DFT results

Calculations on AsCNb₂ MAX phase (P6₃/mmc, hexagonal) with DFT (PBE) yield a unit cell volume of 115.5 Å³, a number of formula units Z of 2 and a volume per atom of 14.44 Å³. Calculations on trigonal AsCaO₆V (P312, trigonal) with PET-MAD-S 1.6 (machine-learned potential) yield a unit cell volume (Z = 1) of 104.9 Å³ and a volume per atom of 11.66 Å³. Calculations on orthorhombic AlIn₂Ni₅ (Cmmm, orthorhombic) with r2SCAN meta-GGA yield a volume of the unit cell of 209.6 Å³ and a number of formula units Z of 2. With r2SCAN+rVV10, we obtain for tetragonal Ba₄Bi₂O (I4mm, tetragonal) a volume of the unit cell of 519.1 Å³, a number of formula units Z of 2 and a volume per atom of 37.08 Å³. Calculations on cubic Cu₄MoTi (F4̄3m, cubic) with PET-OMat-S (machine-learned potential) yield a unit cell volume (Z = 4) of 319.7 Å³. Calculations on rhombohedral N₂NaSb (R3̄m, rhombohedral) with DFT-LDA yield a volume of the conventional unit cell (hexagonal axes, Z = 3) of 144.7 Å³. Calculations on orthorhombic AsAuNa₂ (Cmcm, orthorhombic) with DFT (PBE) yield a unit-cell volume of 371.8 Å³ and a number of atoms in the cell of 16. With r2SCAN meta-GGA, we obtain for hexagonal Fe₈Mo₂Nb₂Y (P6/mmm, hexagonal) a unit-cell volume (13 atoms) of 187.3 Å³. With DFT (PBE), we obtain for rhombohedral CdMgS₂ (R3m, rhombohedral) a unit cell volume (hexagonal axes) of 589.3 Å³ and a number of formula units Z of 6. Calculations on tetragonal Al₄CoGe₂Tb₂ (I4/mmm, tetragonal) with r2SCAN meta-GGA yield a unit cell volume (Z = 2) of 329.8 Å³. Calculations on Nb2Sn (Cmmm) with HSE06 hybrid DFT yield a cell volume V of 225.6 Å³ and a number of atoms in the cell of 12. Calculations on tetragonal Au₂KSbSe₄ (I4̄2m, tetragonal) with DFT (PBEsol) yield a cell volume V (Z = 2) of 423.5 Å³. Calculations on orthorhombic SSc₂Si (Cmcm, orthorhombic) with HSE06 hybrid DFT yield a unit cell volume of 284.2 Å³ and a number of atoms in the cell of 16. With CHGNet 0.3.0 (machine-learned potential), we obtain for LiRhAl2 (Fm-3m) a cell volume (16 atoms) of 218.8 Å³. With r2SCAN+rVV10, we obtain for orthorhombic BMgRu (Fddd, orthorhombic) a unit cell volume (48 atoms) of 622.6 Å³. With vdW-DF-C09, we obtain for monoclinic Hg₆SSe₄Te (Cm, monoclinic) a unit cell volume (Z = 2) of 709.1 Å³. Calculations on tetragonal Li₂SiTe₄Zn (I4̄, tetragonal) with DFT (PBEsol) yield a volume of the unit cell (Z = 2) of 458.3 Å³. Calculations on cubic OZn (F4̄3m, cubic) with r2SCAN meta-GGA yield a cell volume of 94.32 Å³, a number of atoms in the cell of 8 and a volume per atom of 11.79 Å³. Calculations on monoclinic BiRb₂SbSn₂ (Cm, monoclinic) with HISS yield a volume of the unit cell (Z = 2) of 475.7 Å³. With HSE06 hybrid DFT, we obtain for tetragonal As₂O₂Te (I4/mmm, tetragonal) a unit cell volume of 155.1 Å³ and a number of atoms in the cell of 10. Calculations on PbSi2C2Sn (P3m1) with PET-OMat-S (machine-learned potential) yield a unit-cell volume of 109.1 Å³ and a number of atoms in the cell of 6. Calculations on Fe2TiSi (Fm-3m) with r2SCAN+rVV10 yield a volume of the conventional unit cell of 178.7 Å³ and a number of formula units Z of 4. Calculations on Ti3ZnN2 (P63/mmc) with HSE06 hybrid DFT yield a unit cell volume of 141.6 Å³ and a number of formula units Z of 2. Calculations on orthorhombic CHfNTi₃ (Amm2, orthorhombic) with PET-MAD-S 1.6 (machine-learned potential) yield a conventional cell volume (Z = 2) of 161.0 Å³ and a volume per atom of 13.42 Å³.